AuGe$_{2}$ [Pnnm, #58] / r2SCAN / ΔH$_{f}$ 0.08 eV/atom
Mn$_{2}$Pd$_{4}$GaSb [R$\bar{3}$m, #166] / r2SCAN / shear modulus μ 23 GPa / modulus of elasticity in tension 65 GPa
CaIn$_{2}$Te$_{4}$ [I4/m, #87] / r2SCAN / harmonic mean of the directional hole effective masses 0.345 m_0
Cs$_{8}$Co$_{3}$MnW$_{2}$Re$_{2}$N$_{14}$ [P1, #1] / HSE06 / theoretical band-gap energy 2.06 eV
SrScO(BO$_{3}$) [Pnma, #62] / r2SCAN (remark: without LO-TO splitting) / ω$_{max}$(Γ) 1376 cm^-1
NiPd$_{4}$Al(001) [Cmmm, #65], outermost layer NiPd$_{2}$, subsurface Pd$_{2}$Al / r2SCAN / workfunction 4.78 eV
YCu$_{3}$O$_{4}$ [Pm$\bar{3}$n, #223] / r2SCAN / C$_{11}$ 294 GPa / C$_{12}$ 120 GPa / C$_{44}$ 36.7 GPa
Rb$_{2}$NbI$_{5}$Br [I4mm, #107] / r²SCAN+rVV10 / effective mass of electrons 1.10 m_0